crystal, space group, theory, remark, K/μ, longitudinal wave velocity [km s⁻¹], v_t [km s⁻¹], average elastic wave velocity v_m [km s⁻¹], θ_D [K], minimum lattice thermal conductivity κ_min [W/mK]
Nb2MoTe4Se2, R3m, r2SCAN+rVV10, "metallic, and in good metals electrons carry most of the heat", 1.64, 3.08, 1.78, 1.98, 201, 0.43
BaAg2SnSe2S2, No. 5, r2SCAN+rVV10, -, 2.46, 3.32, 1.71, 1.91, 191, 0.42
MgB12, Fm-3m, r2SCAN, -, 1.17, 13.4, 8.43, 9.28, 1389, 4.3
Ag2SnTeS2, Imm2, r2SCAN+rVV10, -, 4.68, 3.49, 1.42, 1.61, 160, 0.39